Within r2SCAN+rVV10, TlIn<sub>2</sub>TaCl<sub>8</sub> [No. 2] is found to have an electric field gradient (EFG) V<sub>zz</sub> at thallium nuclei of -14.1 ×10²¹ V/m², a η<sub>Q</sub>(Tl) of 0.81, an electric field gradient (EFG) V<sub>zz</sub> at indium nuclei of -11.3 ×10²¹ V/m², a η<sub>Q</sub>(In) of 1, an absolute value of eQV_zz/h at the indium nucleus of 212 MHz and a highest ν<sub>NQR</sub>(In) of 32.3 MHz.

Within r2SCAN, for the best-conducting or the mean polarisation, Li4CuAl4Si3 [P-43m] (remark: above a zero of ε1 at 2.07 eV that is too damped to count) is found to have an energy of the first plasmon for the polarisation of highest conductivity or averaged over polarisations of 14.72 eV.

Within GGA-PBEsol, NbTaW<sub>2</sub>Mo<sub>4</sub> [No. 123] is found to have a wavenumber of the lowest-lying optical phonon at the Brillouin zone centre (negative if imaginary) of 119.6 cm-1, a ρ<sub>ph</sub>(300 K) in the ab plane of 5.385 μΩ cm, a ρ<sub>ph</sub>(300 K) along c of 5.374 μΩ cm, a total EPC strength λ of 0.270 and an electron mean free path λ (300 K) of 15.88 nm.

Within r2SCAN+U, SrLaCrO4 [I4mm] is found to have an absolute value of eQV_zz/h at the lanthanum nucleus of 65.7 MHz, a highest ν<sub>NQR</sub>(La) of 14.1 MHz, an electric field gradient (EFG) V<sub>zz</sub> at chromium nuclei of 3.26 ×10²¹ V/m², a η<sub>Q</sub>(Cr) of 0.00, an absolute value of eQV_zz/h at the chromium nucleus of 11.8 MHz and a highest ν<sub>NQR</sub>(Cr) of 5.92 MHz.

Si-Ti-O glass (cation ratio Si:Ti = 95:5) was studied in HSE (remark: a learned potential made the glass), where its calculated bandgap energy with band tails included equals 5.724 eV.

Within r2SCAN+rVV10, CdAl<sub>2</sub>Cl<sub>8</sub> [No. 7] is found to have an elastic tensor component C<sub>44</sub> of 7.5 GPa, an elastic tensor component C<sub>55</sub> of 7.6 GPa, an elastic tensor component C<sub>66</sub> of 6.3 GPa, an elastic tensor component C<sub>15</sub> of 1.2 GPa, an elastic tensor component C<sub>25</sub> of -1.1 GPa and an elastic tensor component C<sub>35</sub> of -0.3 GPa.

Th3Te3H3IBr2 [Cm] (on the lattice of Th3Se3H3IBr2) was studied in r2SCAN+D3(BJ), where its wavenumber of the lowest-lying optical phonon at the Brillouin zone centre (negative if imaginary) equals 57.54 cm-1.

A H<sub>i</sub> center in Ca<sub>5</sub>Sn<sub>2</sub>As<sub>6</sub> [No. 55] was studied in the study of a defect (r2SCAN+rVV10, against HSE06's band edges), where its defect formation energy at mid-gap under the most favorable growth conditions equals 1.16 eV.

Y<sub>4</sub>SiCBi [No. 63] was studied in r²SCAN, where its unscreened plasma energy of the conduction electrons equals 2.43 eV, its minimum unscreened ħω_p over polarizations equals 2.37 eV, its lowest plasmon frequency equals 14.18 eV, its opaque-surface solar absorptance α<sub>sol</sub> equals 58 %, its light transmittance τ<sub>v</sub> of a 10 nm layer equals 33 % and its hyperbolic window width equals 0.00 eV.

Within HSE, the H<sub>i</sub>-Ga<sub>Sn</sub> complex in α-tin monoxide is found to have a binding energy E<sub>b</sub> (energy cost of separating the pair) for E<sub>F</sub> at the VBM of 1.56 eV, a binding energy E<sub>b</sub> (energy cost of separating the pair) for E<sub>F</sub> at midgap of 1.95 eV, a binding energy E<sub>b</sub> (energy cost of separating the pair) for E<sub>F</sub> at the CBM of 1.95 eV and a binding energy E<sub>b</sub> (energy cost of separating the pair) for neutral defects of 2.34 eV.

Within GGA-PBEsol, Al<sub>3</sub>As<sub>2</sub>Sb [No. 186] is found to have a harmonic average of the effective mass of holes over crystal directions of 0.249 m₀, a Hill shear modulus of 33.81 GPa, a Young's modulus E in the Hill approximation of 86.27 GPa, an elastic stiffness coefficient c<sub>11</sub> of 113.4 GPa and an elastic stiffness coefficient c<sub>12</sub> of 43.50 GPa.

Mg2Pd3Sn [Cmmm] was studied in r²SCAN, where its ρλ product along the least favorable axis equals 11.4 ×10⁻¹⁶ Ω m².

Within r2SCAN+rVV10, CaY6Bi2MgSe6 [Fm-3m] is found to have a minimum ħω_p over polarizations of 3.96 eV, a principal plasma energy ratio ħω_p,mid/ħω_p,max of 1, a planar-surface α<sub>s</sub> of 58 %, a daylight transmittance at a film thickness of 200 nm of 6 %, a negative of the ratio of the real to the imaginary part of the permittivity at 555 nm of 0.00 and a reflectivity at 555 nm of 15 %.

Within r2SCAN shifted to the HSE06 gap, CuPtPS<sub>2</sub> [No. 36] is found to have a refractive index along the a axis at 589 nm of 3.70, a n (E ∥ b, λ = 589 nm) of 4.51 and a n (E ∥ c, λ = 589 nm) of 4.27.

Within r²SCAN, Sc<sub>2</sub>WO<sub>6</sub> [No. 136] is found to have a calculated minimum direct energy gap of 2.91 eV.

NbSb2 [C2/m] was studied in r2SCAN + SOC (remark: The undoped crystal's own electrons and holes change the coefficient by 10 μV/K or more up to 10²⁰ per cm³ at 300 K, up to 10²¹ at 600 K and up to 10²¹ at 900 K, and the second set's often at heavier doping and lower temperature too. Those values, of which some even have their sign reversed, hang on the overlap, and on giving electrons and holes the same relaxation time. HSE06 gives these bands no gap), where its intrinsic conductivity per unit relaxation time (σ/τ) along the best-conducting principal axis at T = 300 K equals 31 ×10¹⁸ per Ω m s, its intrinsic conductivity per unit relaxation time (σ/τ) along the best-conducting principal axis at T = 600 K equals 39 ×10¹⁸ per Ω m s, its intrinsic conductivity per unit relaxation time (σ/τ) along the best-conducting principal axis at T = 900 K equals 48 ×10¹⁸ per Ω m s, its undoped electrical conductivity over relaxation time along the second principal axis at 300 K equals 27 ×10¹⁸ per Ω m s, its undoped electrical conductivity over relaxation time along the second principal axis at 600 K equals 32 ×10¹⁸ per Ω m s and its undoped electrical conductivity over relaxation time along the second principal axis at 900 K equals 37 ×10¹⁸ per Ω m s.